* AuInGeS₄ [I4̄]: SevenNet-l3i5 (machine-learned potential) cell volume V 332.5 Å³, number of atoms in the cell 14
* K₂ScInO₄ [P6̄m2]: DFT-r2SCAN cell volume 226.2 Å³, number of formula units Z 2
* Cu₃NiO₅ [P1̄]: r2SCAN+U cell volume V 185.8 Å³, number of formula units Z 2, volume per atom 10.32 Å³
* MgZnSe₂ [P3m1]: PET-OMAD-S+D3(BJ) (machine-learned potential) volume of the unit cell 93.75 Å³, number of formula units Z 1, volume per atom 23.44 Å³
* WCu₃As₄ [P2/m]: r2SCAN+rVV10 cell volume (16 atoms) 261.4 Å³
* GaBP₂ [P3m1]: DFT-r2SCAN cell volume (8 atoms) 126.4 Å³, volume per atom 15.80 Å³
* Co₃CuAl₄ [P4/mmm]: DFT-r2SCAN unit cell volume (Z = 1) 94.16 Å³
* ScAgHfSe₄ [Imma]: PET-OMat-S (machine-learned potential) volume of the conventional unit cell (Z = 4) 713.3 Å³, volume per atom 25.47 Å³